HSE run on Mo2 Nb1 Ru1 in F-43m, No. 216 finished: calculated electronic band gap = 0.00 eV
HSE run on Ba1 Cu1 O5 Pr2 in P4/mbm, No. 127 (remark: 4f levels left out) finished: calculated electronic band gap = 3.59 eV
HSE run on As1 B2 Li1 O6 in R-3, No. 148 finished: calculated electronic band gap = 5.72 eV
HSE run on RuN2 in Pnnm, (100) surface, 4.1 Å film finished: calculated electronic band gap = 0.00 eV
r²SCAN run on Al5 As1 Ga1 Sb5 in P1, No. 1 finished: calculated electronic band gap = 1.20 eV
SCAN run on Ca2 Ge1 In6 Si1 in Amm2, No. 38 finished: calculated electronic band gap = 0.00 eV
r²SCAN run on Cl4 Gd3 La1 O4 in Amm2, No. 38 finished: calculated electronic band gap = 4.42 eV
GGA-PBEsol run on CsLiZrBr4Cl2 in C2 finished: calculated electronic band gap = 3.07 eV
HSE run on In1 La1 Se2 in Amm2, No. 38 finished: calculated electronic band gap = 0.32 eV
HSE run on Cd1 Ga2 N2 O4 Zn3 in P1, No. 1, -0.75% uniaxial strain along [100] finished: calculated electronic band gap = 2.21 eV
HSE run on In2 Mg1 Zn1 in R-3m, No. 166 finished: calculated electronic band gap = 0.00 eV
r²SCAN run on Ga3 Ir1 Ta2 in P6₃/mmc, No. 194 finished: calculated electronic band gap = 0.00 eV
r²SCAN run on Ho1 Na2 Pr1 S4 in P2/m, No. 10 (remark: 4f levels left out) finished: calculated electronic band gap = 2.54 eV
r2SCAN+rVV10 run on C₁₈H₃₀Br₂N₆O₈ in P-1, No. 2 finished: calculated electronic band gap = 2.10 eV
HSE run on Ca2PbZrSi2O10 in P-1 finished: calculated electronic band gap = 4.11 eV
HSE06+D3 run on chalcopyrite copper aluminum telluride finished: calculated electronic band gap = 2.26 eV [experiment: band gap 2.06 eV (approximate)]